Computed values

[r²SCAN] Sc-Co-Cu compound Sc3CoCu2 (space group Cmmm): magnetic moment per atom = 0.04 μ_B/atom
[r²SCAN] Nb2SiS (space group Pmm2): magnetic moment per atom = 0.00 μ_B/atom
[r²SCAN] sodium barium copper oxide NaBa2Cu3O6 (space group Fmmm): magnetic moment per atom = 0.00 μ_B/atom
[r²SCAN] lanthanum manganese germanide La2MnGe4 (space group Amm2): magnetic moment per atom = 0.00 μ_B/atom
[r2SCAN+rVV10] indium tin antimonide InSn3Sb (space group P21/m): magnetic moment per atom = 0.00 μ_B/atom
[r²SCAN] Zr-Rh compound ZrRh7 (space group Fm-3m): magnetic moment per atom = 0.00 μ_B/atom
[r²SCAN] sodium aluminum rhodium oxide Na2AlRh2O6 (space group C2/m): magnetic moment per atom = 0.00 μ_B/atom
[r²SCAN] Ti3AsNH (space group Cmcm): magnetic moment per atom = 0.00 μ_B/atom
[r²SCAN] La-Co-Al compound LaCoAl (space group Pnma): magnetic moment per atom = 0.00 μ_B/atom
[r²SCAN] cobalt gold phosphide Co6AuP4 (space group P-6m2): magnetic moment per atom = 0.00 μ_B/atom
[r²SCAN] cubic yttrium oxide (space group Ia-3): magnetic moment per atom = 0.00 μ_B/atom
[r²SCAN] Cr-Fe-Co compound CrFeCo2 (space group Imm2): magnetic moment per atom = 0.00 μ_B/atom